Simulation summary

* Cd1 Hg2 S4 Zn1 in Cm, no. 8: DFT (r2SCAN) net moment 0.00 μB/formula unit